Task: estimate the r2SCAN meta-GGA result for Ca4Al6CrO16 in I-4.
Answer: refractive indices for light polarised (across c) 1.629 and refractive indices for light polarised (along c) 1.632

Task: estimate the r2SCAN and r2SCAN+rVV10 result for MgZnTe2 in P-4m2.
Answer: refractive indices for light polarised (across c) 2.512 and refractive indices for light polarised (along c) 2.480

Task: estimate the r2SCAN meta-GGA result for Li10N3Br in P-6m2.
Answer: refractive indices for light polarised (across c) 2.127 and refractive indices for light polarised (along c) 2.101

Task: estimate the r2SCAN and r2SCAN+rVV10 result for As2TeSe2 in R3m.
Answer: refractive indices for light polarised (across c) 6.183 and refractive indices for light polarised (along c) 4.232